Calculated properties

Br6LiNb [R-3, no. 148] by hybrid DFT (HSE06) → calculated E_gap 2.1 eV
Cd2Fe3Si [R-3m, no. 166] by rSCAN → calculated E_gap 0.0 eV
CsF40In6N2O4RbSc6 [Pm, no. 6] by GW (G0W0@r²SCAN) → calculated E_gap 7.9 eV
As2Ca2Zn [Pm, no. 6] by DFT (r2SCAN) → calculated E_gap 0.4 eV
pyrochlore O7Ti2Yb2 by r²SCAN0 → calculated E_gap 5.6 eV
O9Sr3Ta2Zn [P-3m1, no. 164] by hybrid DFT (HSE06) → calculated E_gap 5.0 eV
Hf3CN2 [C2/m] by TPSS → calculated E_gap 0.0 eV
In2Te3 [P61] by hybrid DFT (HSE06) → calculated E_gap 1.5 eV [experiment: In2Te3 (F-43m): band gap 1.04 eV (298 K, indirect)]
Rb4H3Cl [Cmmm] by hybrid DFT (HSE06) → calculated E_gap 4.2 eV
Al6Fe3Mn [Amm2, no. 38] by DFT (PBEsol) → calculated E_gap 0.0 eV
Ag2O4SiZn [Pc, no. 7] by WC → calculated E_gap 0.5 eV
As2GaIn [Pmc2_1, no. 26] by evGW0@r²SCAN → calculated E_gap 0.8 eV [experiment: Ga0.5In0.5As (alloy, F-43m): band gap 0.81 eV]